First-principles data

At the r2SCAN+rVV10 level, La6GeAs2S3 (C2/m) shows an interband imaginary permittivity ε″ at 0.5 eV of 2.7, an interband imaginary permittivity ε″ at 0.75 eV of 2.0, an interband imaginary permittivity ε″ at 1 eV of 2.2, an interband imaginary permittivity ε″ at 1.25 eV of 4.4, an interband imaginary permittivity ε″ at 1.5 eV of 5.2 and an interband imaginary permittivity ε″ at 2 eV of 4.4. At the r2SCAN+U level, La3Mo2O10 (P1) shows a crystal density of 5.93 g cm⁻³ and a decomposition energy (negative if stable) of 47 meV per atom. At the DFT (r2SCAN) level, KMn5S8 (P-1) shows an electron density-of-states effective mass of 1.8 m_0, an effective density of states at the conduction band edge at 300 K of 5.9e+19 cm^-3, an energy of the next same-spin conduction band above the lowest conduction band of 0.12 eV, a mh* of 2.0 m_0, a m*_DOS,h of 3.4 m_0 and an effective density of states for holes at T = 300 K of 1.5e+20 cm^-3. According to r2SCAN+rVV10, K2Cu2VTe4 (C222) has a calculated energy gap of 0.0 eV. At the HSE06 with spin–orbit coupling level, n-type conduction in Y3CuO6 (P-1) shows a S (900 K, doping 1e+18 cm⁻³) of -747 μV K⁻¹, a S (900 K, doping 1e+19 cm⁻³) of -548 μV K⁻¹, a S (900 K, doping 1e+20 cm⁻³) of -350 μV K⁻¹ and a S (900 K, doping 1e+21 cm⁻³) of -155 μV K⁻¹. At the DFT (r2SCAN) level, 8H-zinc sulfide (P6_3mc) shows a vibrational frequency with the highest IR intensity of 273 cm⁻¹, a band strength A of the most intense IR absorption of 351 km/mol, a total infrared intensity of 535 km/mol and a largest ωLO among the polar modes of 342 cm⁻¹. As measured, ZnS (ZnS structure) has a zone-centre LO phonon of 350 cm⁻¹ (infrared reflectivity oscillator fit). At the r2SCAN with HSE06 band edges level, a vacancy on the sulfur sublattice in CuBSeS (Cc) (in the growth limit that most favours this defect) shows a defect formation energy at mid-gap of 2.41 eV. According to DFT-PBEsol, CrMoN2 (P4/mmm) (under 9 GPa pressure) has a volumetric change of -2.689 %. At the DFT (r2SCAN) level, Ti3Zn2In (P4/mmm) shows a ⟨ε2^inter⟩ (800–2500 nm) of 26. At the r2SCAN+rVV10 level, glassy Sn0.51Zn0.35In0.14O1.58 (remark: a learned potential made the glass) shows an optical dielectric constant of 4.29 and an ε_static of 14.4. At the DFT (r2SCAN) level, ZnSn4SeTe4 (I4mm) shows a lowest optical-branch frequency at the BZ center (negative for an imaginary mode) of -95.69 cm⁻¹. According to DFT (r2SCAN), Al7Sb5As2 (R3m) ((0001) biaxial strain, ε = +2%) has an ε⊥ (normal to the (0001) plane) of -0.979 %. At the hybrid DFT (HSE06) level, CsSrIrH6 (F-43m) (using the CsBaIrH6 cell parameters) shows a calculated energy gap of 4.2 eV. At the DFT (r2SCAN) level, the 193Ir Mössbauer spectrum of Y2Ir (Pnma) shows an Ir IS vs. Ir metal of 2.37 mm/s. According to DFT (r2SCAN), Zn3Sn2SiP6 (C2) has a lowest optical-branch frequency at the BZ center (negative for an imaginary mode) of 83.60 cm⁻¹. According to hybrid DFT (HSE06), CsUZrTe5 (Pmma) (remark: doubtful) has a total magnetic moment per atom of 0.2 μB/atom.